bromopyromorphite (Pb5(PO4)3Br) | r²SCAN + SOC | r2SCAN gap with the coupling: 3.28 eV
orthorhombic CoAsTe (Pbca) | r²SCAN + SOC | r2SCAN gap with the coupling: 0.24 eV